Computed values

r2SCAN+D3(BJ) predicts that the point defect Va_P^{0} (next to 2 B) in AlB2P2As (Cmc21) (72-atom supercell, referenced to the pure elements) (remark: doubtful: it includes the strain energy of another functional's geometry) has an E_f of 2.98 eV.

r2SCAN gives CsNaNpF6 (P-31c) a net magnetic moment μ of 0.33 μ_B/atom.

M05 gives Sr2NiO4 (Fd-3m) a net magnetic moment μ of 0.57 μ_B/atom.

r2SCAN predicts that a (01-12)-oriented surface of Gd2Co7-type La2Ni7 (La-terminated, with 2 Ni beneath and, on the other side, terminated by 2 Ni, with LaNi2 beneath) has a mean surface energy γ of 1.57 J/m² and an average tensile surface stress (τ_11 + τ_22)/2 of 1.9 N/m.

r2SCAN gives Pd5ZnIn4 (P4/mmm) a bulk modulus B_0 of 139 GPa.

r2SCAN predicts that MgFePt2 (P4/mmm) has a shortest Fe–Pt bond length of 2.63 angstrom and a shortest Mg–Pt bond length of 2.79 angstrom.

r2SCAN gives ZrCoP (P63/mmc) an absorption cross section per unit volume of a small sphere in water from 400 to 700 nm of 17 μm²/μm³ and an absorption cross section per unit volume of a small sphere in water from 700 to 1350 nm of 6.8 μm²/μm³.

r2SCAN predicts that Sc2PtAl8 (P4/mmm) has a heat of formation of -0.60 eV per atom.